First-principles data

We ran r2SCAN with spin–orbit coupling on La₂N₂Se [C2/c] (remark: The undoped crystal's own electrons and holes change the coefficient by 10 μV/K or more up to 10¹⁹ per cm³ at 900 K, and the second set's often at heavier doping and lower temperature too. Those values hang on the gap, and on giving electrons and holes the same relaxation time. r2SCAN usually makes a gap too narrow. HSE06 gives these bands a gap of 1.28 eV) and found that its intrinsic thermopower along the most conductive direction at 600 K is 476 uV/K, its intrinsic thermopower along the most conductive direction at 900 K is 393 uV/K, its S (undoped, second-best conducting axis, 600 K) is -522 uV/K, its S (undoped, second-best conducting axis, 900 K) is -381 uV/K, its intrinsic thermopower along the third most conductive direction at 600 K is -496 uV/K and its intrinsic thermopower along the third most conductive direction at 900 K is -358 uV/K.

We ran r2SCAN with spin–orbit coupling on ZnMg₈N₆ [P6₃/mcm] and found that its undoped a-axis Seebeck coefficient at 900 K is -561 uV/K and its Sc (undoped, 900 K) is -862 uV/K.

We ran HSE06 with spin–orbit coupling on Ag2SnTe2S [Cmc21] and found that its intrinsic Seebeck coefficient at room temperature is -677 uV/K, its intrinsic Seebeck coefficient at 600 K is -324 uV/K and its intrinsic Seebeck coefficient at 900 K is -211 uV/K.

We ran HSE06 with spin–orbit coupling on Cd3ZnO4 [P-43m] and found that its intrinsic Seebeck coefficient at 900 K is -506 uV/K.

When Pt₄BaAs₆ [C2/c] is calculated with HSE06 with spin–orbit coupling, the intrinsic thermopower along the most conductive direction at room temperature is -650 uV/K, the intrinsic thermopower along the most conductive direction at 600 K is -357 uV/K and the intrinsic thermopower along the most conductive direction at 900 K is -264 uV/K.

When HgIn4P4S [R3m] is calculated with r2SCAN with spin–orbit coupling (remark: The undoped crystal's own electrons and holes change the coefficient by 10 μV/K or more up to 10¹⁸ per cm³ at 900 K, and the second set's often at heavier doping and lower temperature too. Those values hang on the gap, and on giving electrons and holes the same relaxation time. r2SCAN usually makes a gap too narrow. HSE06 gives these bands a gap of 1.16 eV), the undoped a-axis Seebeck coefficient at 600 K is -437 uV/K, the undoped a-axis Seebeck coefficient at 900 K is -282 uV/K, the Sc (undoped, 600 K) is -641 uV/K and the Sc (undoped, 900 K) is -423 uV/K.

When BeZnGe2As4 [I-4] is calculated with r2SCAN with spin–orbit coupling (remark: The undoped crystal's own electrons and holes change the coefficient by 10 μV/K or more up to 10¹⁸ per cm³ at 900 K, and the second set's often at heavier doping and lower temperature too. Those values hang on the gap, and on giving electrons and holes the same relaxation time. r2SCAN usually makes a gap too narrow. HSE06 gives these bands a gap of 1.20 eV), the intrinsic Seebeck coefficient at 600 K is -128 uV/K and the intrinsic Seebeck coefficient at 900 K is -62 uV/K.

We ran r2SCAN with spin–orbit coupling on ZnCd₂Hg₂Te₅ [I-4m2] (remark: The undoped crystal's own electrons and holes change the coefficient by 10 μV/K or more up to 10¹⁹ per cm³ at 600 K and up to 10¹⁹ at 900 K, and the second set's often at heavier doping and lower temperature too. Those values, of which some even have their sign reversed, hang on the gap, and on giving electrons and holes the same relaxation time. r2SCAN usually makes a gap too narrow. HSE06 gives these bands a gap of 0.60 eV) and found that its intrinsic Seebeck coefficient at room temperature is -361 uV/K, its intrinsic Seebeck coefficient at 600 K is -191 uV/K and its intrinsic Seebeck coefficient at 900 K is -139 uV/K.

When In₃ScY₂Te₆ [C2/m] is calculated with HSE06 with spin–orbit coupling, the intrinsic thermopower along the third most conductive direction at room temperature is -23 uV/K, the intrinsic thermopower along the third most conductive direction at 600 K is -27 uV/K and the intrinsic thermopower along the third most conductive direction at 900 K is -24 uV/K.

When AuAsO₃ [C2/m] is calculated with r2SCAN with spin–orbit coupling (remark: The undoped crystal's own electrons and holes change the coefficient by 10 μV/K or more up to 10²⁰ per cm³ at 300 K, up to 10²⁰ at 600 K and up to 10²¹ at 900 K, and the second set's often at heavier doping and lower temperature too. Those values, of which some even have their sign reversed, hang on the overlap, and on giving electrons and holes the same relaxation time. r2SCAN can close a real gap. HSE06 gives these bands a gap of 0.30 eV), the intrinsic Seebeck coefficient at room temperature is -1 uV/K, the intrinsic Seebeck coefficient at 600 K is -10 uV/K and the intrinsic Seebeck coefficient at 900 K is -21 uV/K.

When In₂AgAsS₂ [I-4m2] is calculated with r2SCAN with spin–orbit coupling (remark: The undoped crystal's own electrons and holes change the coefficient by 10 μV/K or more up to 10¹⁹ per cm³ at 600 K and up to 10²⁰ at 900 K, and the second set's often at heavier doping and lower temperature too. Those values, of which some even have their sign reversed, hang on the gap, and on giving electrons and holes the same relaxation time. r2SCAN usually makes a gap too narrow. HSE06 gives these bands a gap of 0.77 eV), the intrinsic Seebeck coefficient at room temperature is -335 uV/K, the intrinsic Seebeck coefficient at 600 K is -163 uV/K and the intrinsic Seebeck coefficient at 900 K is -115 uV/K.

When PdPb₂Cl₆ [P2₁/c] is calculated with r2SCAN with spin–orbit coupling (remark: The undoped crystal's own electrons and holes change the coefficient by 10 μV/K or more up to 10¹⁸ per cm³ at 900 K, and the second set's often at heavier doping and lower temperature too. Those values hang on the gap, and on giving electrons and holes the same relaxation time. r2SCAN usually makes a gap too narrow. HSE06 gives these bands a gap of 2.83 eV), the intrinsic thermopower along the most conductive direction at 900 K is 331 uV/K and the S (undoped, second-best conducting axis, 900 K) is 232 uV/K.

We ran r2SCAN with spin–orbit coupling on CoSi₃P₃ [P2₁] (remark: The undoped crystal's own electrons and holes change the coefficient by 10 μV/K or more up to 10¹⁸ per cm³ at 900 K, and the second set's often at heavier doping and lower temperature too. Those values hang on the gap, and on giving electrons and holes the same relaxation time. r2SCAN usually makes a gap too narrow) and found that its intrinsic thermopower along the most conductive direction at 900 K is -500 uV/K, its S (undoped, second-best conducting axis, 900 K) is -370 uV/K and its intrinsic thermopower along the third most conductive direction at 900 K is -321 uV/K.

We ran HSE06 with spin–orbit coupling on beta-ZnP2 [P21/c] and found that its intrinsic Seebeck coefficient at 900 K is -16 uV/K.

We ran r2SCAN with spin–orbit coupling on In₄CdAs₄Se [R3m] (remark: The undoped crystal's own electrons and holes change the coefficient by 10 μV/K or more up to 10¹⁸ per cm³ at 300 K, up to 10¹⁹ at 600 K and up to 10²⁰ at 900 K, and the second set's often at heavier doping and lower temperature too. Those values, of which some even have their sign reversed, hang on the gap, and on giving electrons and holes the same relaxation time. r2SCAN usually makes a gap too narrow. HSE06 gives these bands a gap of 0.35 eV) and found that its intrinsic Seebeck coefficient at room temperature is -120 uV/K, its intrinsic Seebeck coefficient at 600 K is -106 uV/K and its intrinsic Seebeck coefficient at 900 K is -102 uV/K.

When Ag2CdGeTe3Se [Cm] is calculated with r2SCAN with spin–orbit coupling (remark: The undoped crystal's own electrons and holes change the coefficient by 10 μV/K or more up to 10¹⁸ per cm³ at 300 K, up to 10¹⁹ at 600 K and up to 10²⁰ at 900 K, and the second set's often at heavier doping and lower temperature too. Those values, of which some even have their sign reversed, hang on the gap, and on giving electrons and holes the same relaxation time. r2SCAN usually makes a gap too narrow. HSE06 gives these bands a gap of 0.50 eV), the intrinsic Seebeck coefficient at room temperature is -139 uV/K, the intrinsic Seebeck coefficient at 600 K is -109 uV/K and the intrinsic Seebeck coefficient at 900 K is -82 uV/K.

When BiLuO₂ [R-3m] is calculated with r2SCAN with spin–orbit coupling (remark: The undoped crystal's own electrons and holes change the coefficient by 10 μV/K or more up to 10²¹ per cm³ at 300 K, up to 10²¹ at 600 K and up to 10²¹ at 900 K, and the second set's often at heavier doping and lower temperature too. Those values, of which some even have their sign reversed, hang on the overlap, and on giving electrons and holes the same relaxation time. r2SCAN can close a real gap. HSE06 gives these bands no gap), the undoped a-axis Seebeck coefficient at room temperature is -3 uV/K, the undoped a-axis Seebeck coefficient at 600 K is -1 uV/K, the undoped a-axis Seebeck coefficient at 900 K is -2 uV/K, the Sc (undoped, 300 K) is -104 uV/K, the Sc (undoped, 600 K) is -149 uV/K and the Sc (undoped, 900 K) is -172 uV/K.

When Hg4CdTeSe4 [I-4m2] is calculated with r2SCAN with spin–orbit coupling (remark: The undoped crystal's own electrons and holes change the coefficient by 10 μV/K or more up to 10¹⁹ per cm³ at 300 K, up to 10²⁰ at 600 K and up to 10²⁰ at 900 K, and the second set's often at heavier doping and lower temperature too. Those values, of which some even have their sign reversed, hang on the gap, and on giving electrons and holes the same relaxation time. r2SCAN can close a real gap), the intrinsic Seebeck coefficient at room temperature is -70 uV/K, the intrinsic Seebeck coefficient at 600 K is -68 uV/K and the intrinsic Seebeck coefficient at 900 K is -63 uV/K.

We ran r2SCAN with spin–orbit coupling on silver diphosphide (AgP₂) [P2₁/c] (remark: The undoped crystal's own electrons and holes change the coefficient by 10 μV/K or more up to 10¹⁸ per cm³ at 900 K, and the second set's often at heavier doping and lower temperature too. Those values hang on the gap, and on giving electrons and holes the same relaxation time. r2SCAN usually makes a gap too narrow. HSE06 gives these bands a gap of 1.23 eV) and found that its intrinsic Seebeck coefficient at 600 K is 86 uV/K and its intrinsic Seebeck coefficient at 900 K is 73 uV/K.

We ran HSE06 with spin–orbit coupling on zirconium silicon selenide (ZrSiSe) [P4/nmm] and found that its intrinsic Seebeck coefficient at 600 K is 14 uV/K and its intrinsic Seebeck coefficient at 900 K is 15 uV/K.

When CuScZrS4 [Imma] is calculated with HSE06 with spin–orbit coupling, the intrinsic Seebeck coefficient at 600 K is -170 uV/K and the intrinsic Seebeck coefficient at 900 K is -90 uV/K.

When Cd₂Si₂AsP₃ [C2] is calculated with r2SCAN with spin–orbit coupling, the intrinsic thermopower along the most conductive direction at 900 K is -310 uV/K, the S (undoped, second-best conducting axis, 900 K) is -350 uV/K and the intrinsic thermopower along the third most conductive direction at 900 K is -206 uV/K.

When ZnWO4 [P21/c] is calculated with r2SCAN with spin–orbit coupling (remark: The undoped crystal's own electrons and holes change the coefficient by 10 μV/K or more up to 10¹⁸ per cm³ at 900 K, and the second set's often at heavier doping and lower temperature too. Those values hang on the gap, and on giving electrons and holes the same relaxation time. r2SCAN usually makes a gap too narrow. HSE06 gives these bands a gap of 2.03 eV), the intrinsic thermopower along the most conductive direction at 600 K is -428 uV/K, the intrinsic thermopower along the most conductive direction at 900 K is -347 uV/K, the S (undoped, second-best conducting axis, 600 K) is -474 uV/K, the S (undoped, second-best conducting axis, 900 K) is -382 uV/K, the intrinsic thermopower along the third most conductive direction at 600 K is 906 uV/K and the intrinsic thermopower along the third most conductive direction at 900 K is 730 uV/K.

When Ba3Sr2CaTe6 [C2/m] is calculated with HSE06 with spin–orbit coupling, the intrinsic thermopower along the most conductive direction at 900 K is -307 uV/K, the S (undoped, second-best conducting axis, 900 K) is -307 uV/K and the intrinsic thermopower along the third most conductive direction at 900 K is -301 uV/K.

We ran r2SCAN with spin–orbit coupling on RhAsSe [P213] (remark: The undoped crystal's own electrons and holes change the coefficient by 10 μV/K or more up to 10¹⁸ per cm³ at 900 K, and the second set's often at heavier doping and lower temperature too. Those values hang on the gap, and on giving electrons and holes the same relaxation time. r2SCAN usually makes a gap too narrow. HSE06 gives these bands a gap of 1.47 eV) and found that its intrinsic Seebeck coefficient at 600 K is 380 uV/K and its intrinsic Seebeck coefficient at 900 K is 231 uV/K.

We ran HSE06 with spin–orbit coupling on molybdenum disulphide (MoS₂) [P6₃/mmc] and found that its undoped a-axis Seebeck coefficient at 900 K is -409 uV/K.

When hexagonal samarium trihydride [P-3c1] is calculated with DFT-HSE06, the undoped a-axis Seebeck coefficient at room temperature is 58 uV/K, the undoped a-axis Seebeck coefficient at 600 K is 32 uV/K, the undoped a-axis Seebeck coefficient at 900 K is 22 uV/K, the Sc (undoped, 300 K) is 182 uV/K, the Sc (undoped, 600 K) is 106 uV/K and the Sc (undoped, 900 K) is 79 uV/K.

When cuprite (copper(I) oxide) is calculated with r2SCAN with spin–orbit coupling (remark: The undoped crystal's own electrons and holes change the coefficient by 10 μV/K or more up to 10¹⁸ per cm³ at 600 K and up to 10¹⁹ at 900 K, and the second set's often at heavier doping and lower temperature too. Those values, of which some even have their sign reversed, hang on the gap, and on giving electrons and holes the same relaxation time. r2SCAN usually makes a gap too narrow. HSE06 gives these bands a gap of 1.92 eV), the intrinsic Seebeck coefficient at 600 K is -224 uV/K and the intrinsic Seebeck coefficient at 900 K is -172 uV/K.

We ran HSE06 with spin–orbit coupling on Ag2HgGeSeS3 [Cm] and found that its intrinsic Seebeck coefficient at 600 K is -623 uV/K and its intrinsic Seebeck coefficient at 900 K is -415 uV/K.

We ran HSE06 with spin–orbit coupling on AlInCu₂Se₃S [P1] and found that its intrinsic Seebeck coefficient at 900 K is -592 uV/K.

We ran r2SCAN with spin–orbit coupling on CuSrAs [P6₃/mmc] (remark: The undoped crystal's own electrons and holes change the coefficient by 10 μV/K or more up to 10¹⁹ per cm³ at 300 K, up to 10¹⁹ at 600 K and up to 10²⁰ at 900 K, and the second set's often at heavier doping and lower temperature too. Those values hang on the gap, and on giving electrons and holes the same relaxation time. r2SCAN usually makes a gap too narrow. HSE06 gives these bands a gap of 0.49 eV) and found that its undoped a-axis Seebeck coefficient at room temperature is 60 uV/K, its undoped a-axis Seebeck coefficient at 600 K is 64 uV/K, its undoped a-axis Seebeck coefficient at 900 K is 62 uV/K and its Sc (undoped, 300 K) is 52 uV/K.

When tin(II) telluride (SnTe) [Pnma] is calculated with HSE06 with spin–orbit coupling, the intrinsic Seebeck coefficient at 600 K is -103 uV/K and the intrinsic Seebeck coefficient at 900 K is -98 uV/K.